formula & symmetry & case & method & remark & r2SCAN activation energy for dissociation of adsorbed H$_{2}$O [eV] & dissociative adsorption barrier of gas-phase H$_{2}$O (r2SCAN) [eV] & final-state energy for H$_{2}$O dissociation onto adjacent sites (r2SCAN) [eV] & transition-state (TS) energy for H$_{2}$O splitting at the r2SCAN level [eV] \\
\hline
Pd8Si2P & C2/m & (201) surface & r²SCAN & on (201), next to Pd & 1.34 & 0.87 & 0.25 & 0.872 \\